First-principles data

- Cu₂ScYO₂Se₂ (P4mm): PBEsol conventional cell volume 120.8 Å³, number of atoms in the cell 8
- Au₂NbZr₅ (P4̄m2): MACE-MPA-0 (machine-learned potential) conventional cell volume (Z = 1) 160.6 Å³
- Si₃Ge₃N₈ (R3̄m): PET-MAD-S 1.6 (machine-learned potential) conventional cell volume (hexagonal axes) 379.3 Å³, number of formula units Z 3, volume per atom 9.031 Å³
- MgY2Ag (P4mm): AM05 conventional cell volume 98.92 Å³, number of atoms in the cell 4, volume per atom 24.73 Å³